Formula, Symmetry, System, Theory, Remark, Result, measured
BrTe2ThTl, P21/m, -, r2SCAN+rVV10 shifted to the HSE06 gap, -, refractive index in the long-wavelength limit 2.67; clamped-ion dielectric permittivity ε(∞) 7.15; index of refraction at 589 nm 3.09; Δn(λ → ∞) 0.297; optical anisotropy Δn (589 nm) 0.537; direct-transition absorption onset at α = 1 × 10⁴ cm⁻¹ 2.33 eV, -
"β-Ga1.5Al0.5O3/β-Al0.25In0.25Ga1.5O3 heterostructure, coherently strained to (−201)-oriented β-Ga1.5Al0.5O3", -, -, a dielectric-dependent hybrid + spin-orbit coupling, this method failed a lab check: barrier for holes, valence-band offset (first layer minus the second layer) -0.142 eV, -
La5N2Sn2, P4/mmm, -, r2SCAN+rVV10, -, ε_2 at 3 eV excluding the intraband (Drude) term 13; ε_2 at 5 eV excluding the intraband (Drude) term 7.1, -
CaCo2N2Sr, P-4m2, -, HSE06, -, calculated min. direct gap 0.67 eV, -
Hg3BeTe4, I-42m, "Hg vacancy, site 2a at 0 0 0, in the growth that favours it most", r2SCAN+rVV10 with HSE06 band edges, -, formation energy with the Fermi level at midgap 0.60 eV, -
Te6O11Cl2, Cmcm, -, r2SCAN+rVV10, -, EFG tensor eigenvalue V_zz for Cl -4.97 ×10²¹ V/m²; Cl quadrupolar asymmetry parameter η_Q 0.28; size of the Cl NMR quadrupolar coupling C_Q 9.82 MHz; highest zero-field quadrupole resonance frequency of the Cl nuclei 4.97 MHz, -
Na4La3CeS8, R-3m, at 300 K, r2SCAN+rVV10, -, frequency at which the normalised accumulated lattice thermal conductivity for 100 nm crystallites reaches 50% 69 1/cm; frequency at which the normalised accumulated lattice thermal conductivity for 100 nm crystallites reaches 90% 115 1/cm, -
fcc Cu, -, shear strain of +5.4% between the [001] and [110] directions, HSE06, -, calculated bandgap 0.00 eV, "unstrained Cu (Fm-3m): band gap = 0 eV (a metal, no gap)"
chalcopyrite GeMgSb2, -, -, r2SCAN, -, shear modulus 21 GPa; Young's modulus E 54 GPa, -
BaCaGeO4, P21/m, -, r2SCAN, -, compression modulus 64 GPa, -
Na4Mn2O5, Fddd, at 600 K, r2SCAN+U, -, v_median of heat carriers along the axis of smallest κ 2.8 km/s; median τ of heat-carrying phonons along the direction of lowest κ 2.3 ps, -
monoclinic Ga2O3, -, Ti–Sn defect pair (Ti_Ga–Sn_Ga), HSE06, -, (+2/+1) double donor level above the valence band 3.13 eV; (+2/+1) double donor level below the conduction band 1.05 eV, -
Hf2NiRh5, Pbam, -, r2SCAN, -, lightness (L*) 72; a* value 8; b* value -12; CIELAB chroma C* 14, -
As2O7Sn, P21/c, -, r2SCAN, -, 11 component of the elastic stiffness tensor in Voigt notation 94.3 GPa; 12 component of the elastic stiffness tensor in Voigt notation 28.7 GPa; 13 component of the elastic stiffness tensor in Voigt notation -1.8 GPa; 22 component of the elastic stiffness tensor in Voigt notation 73.6 GPa; 23 component of the elastic stiffness tensor in Voigt notation 10.0 GPa; 33 component of the elastic stiffness tensor in Voigt notation 92.4 GPa, -
AcBS3, Pna21, -, r2SCAN, -, E above hull 0.0 meV atom⁻¹; crystal binding energy relative to isolated atoms 5.32 eV atom⁻¹; theoretical density 4.84 g/cm³; formation enthalpy with spin-orbit coupling -1.596 eV atom⁻¹, -
C8H8Cl2N4Zn, Ccce, hole transport, HSE06 + spin-orbit coupling, -, absolute Seebeck coefficient S(T = 300 K) at doping level N = 1e+18 cm⁻³ 629 μV K⁻¹; absolute Seebeck coefficient S(T = 300 K) at doping level N = 1e+19 cm⁻³ 431 μV K⁻¹; absolute Seebeck coefficient S(T = 300 K) at doping level N = 1e+20 cm⁻³ 240 μV K⁻¹; absolute Seebeck coefficient S(T = 300 K) at doping level N = 1e+21 cm⁻³ 86 μV K⁻¹, -
Al16Ni3Y4(0 0 1) surface, P4/mmm, spin-unpolarized, r2SCAN, -, surface energy per unit area 1.13 J/m2, -
CoCr6Ru, Pm-3, -, SevenNet-0 (machine-learned potential), -, average volume per atom 12.0 A^3/atom, -
In2SSe2, I41md, Sn at the In position (Sn_In), r2SCAN+rVV10 with HSE06 band edges, -, N_unpaired (q = +1) 0.00; N_unpaired (q = 0) 1; N_unpaired (q = -1) 0.00, -
Br3ClNp, Pmma, -, r2SCAN+rVV10, -, m_e* along b 6.0 m0, -
B4Rh4Tm, P42/nmc, -, r2SCAN, -, reflectance dip wavelength 490 nm; reflectance at the dip 48 %, -
Ca4Pd, Ibam, -, r2SCAN, -, average volume of calcium atoms by Bader partitioning 28.0 Å³; average volume of palladium atoms by Bader partitioning 57.0 Å³, -
CaCu2Sn, R-3m, at the lattice parameters of CaPd2Sn, r2SCAN+rVV10, -, average DOS within approximately ±0.2 eV of the Fermi level 0.210 states/eV per atom, -
O7Si2SrTi, Cmcm, T/K = 300, r2SCAN, -, κ_L along a 5.4 W/m-K; b-axis lattice thermal conductivity 2.2 W/m-K; lattice thermal conductivity κ_l in the c direction 5.2 W/m-K, -